First-principles data

crystal	symmetry	theory	result
Si2CGe	P3m1	r2SCAN	unit cell volume 182.7 Å³; number of formula units Z 3
monoclinic ScBAs<sub>2</sub>	Cm	PET-MAD-S 1.6 (machine-learned potential)	unit cell volume 420.3 Å³; number of formula units Z 6
orthorhombic B<sub>4</sub>N<sub>3</sub>P	Imm2	GFN1-xTB (tight binding)	unit cell volume (16 atoms) 164.4 Å³; volume per atom 10.28 Å³
NaAgCl2	P4/mmm	PBE	unit cell volume (Z = 1) 89.98 Å³; volume per atom 22.50 Å³
monoclinic Cd<sub>2</sub>VO<sub>3</sub>(PO<sub>4</sub>)	P2<sub>1</sub>/m	r²SCAN+U	unit cell volume 291.3 Å³; number of atoms in the cell 22
YScTe3	Pnma	r²SCAN+rVV10	unit cell volume (20 atoms) 596.8 Å³
tetragonal HfZrMoRh	P4mm	MACE-MPA-0 (machine-learned potential)	unit cell volume (Z = 1) 72.25 Å³
FeN	I4/mmm	MACE-MPA-0 (machine-learned potential)	unit cell volume 34.14 Å³; number of formula units Z 2